We ran r²SCAN on KCuCl₂ (space group R-3m) and found that its unit-cell volume (hexagonal axes, 12 atoms) is 424.1 Å³.
When MgZnPtO₄ (space group Imma) is calculated with AM05, the volume of the conventional unit cell is 308.5 Å³, the number of atoms in the cell is 28 and the volume per atom is 11.02 Å³.
We ran OFR2 on Sc₄GeAsTe₂ (space group P2/m) and found that its unit cell volume (Z = 1) is 180.4 Å³.
When CsAuZnTeSe (space group C2/m) is calculated with r²SCAN, the cell volume (20 atoms) is 649.3 Å³.
When VHBr₄ (space group C2/c) is calculated with r²SCAN+U+rVV10, the unit cell volume is 689.5 Å³ and the number of formula units Z is 4.
We ran r²SCAN+U on MoO₃ (molybdenum trioxide) (space group P6₃/m) and found that its unit cell volume is 368.9 Å³, its number of formula units Z is 6 and its volume per atom is 15.37 Å³.
When MnSiO3 (space group R-3) is calculated with r²SCAN+U, the conventional cell volume (hexagonal axes) is 285.3 Å³, the number of formula units Z is 6 and the volume per atom is 9.510 Å³.
We ran PBEsol on MnFeCo₂₀Pd₂ (space group Amm2) and found that its unit-cell volume is 521.2 Å³ and its number of atoms in the cell is 48.